When a neutral Sc antisite on the Co site (ScCo) in Sc2Co3Pt in P63/mmc, #194 (36-atom cell, chemical potentials of the pure elements) is calculated with DFT-r2SCAN (remark: doubtful: it includes the strain energy of another functional's geometry), the ΔEf is 1.40 eV.

We ran DFT-r2SCAN on Mg2Rh5InSi2 in P4/mbm, #127 and found that its free-carrier plasma energy without interband screening is 3.92 eV, its unscreened plasma energy (minimum over polarisation directions) is 2.27 eV, its lowest plasmon energy is 18.51 eV, its plasmonic figure of merit −ε′/ε″ at 633 nm is 0.22, its absorptance averaged over the solar spectrum in the opaque limit is 42 % and its daylight transmission at 10 nm thickness is 31 %.